HfLa2CaO6 (P21/c), calculated at 300 K | DFT (r2SCAN) | cubic forces at classical thermal displacements percent of harmonic: 15 | four phonon percent of heat carrying phonons scattering: 17 | tunnelling percent of conductivity: 19
Sr2CaTi3O9 (Pm) | r2SCAN with spin–orbit coupling | valence spin splitting: 0.00 meV | conduction spin splitting: 0.00 meV
Al2TlLiBr8 (P-3) | r2SCAN+rVV10 | mean Bader charge (Li): 0.91 e | mean Bader charge (Tl): 0.78 e | mean Bader charge (Al): 2.36 e | mean Bader charge (Br): -0.80 e
LiRh2Ge (Fm-3m) | DFT (r2SCAN) | reflectance (450 nm): 53 % | reflectance (550 nm): 48 % | reflectance (633 nm): 50 % | reflectance (650 nm): 50 %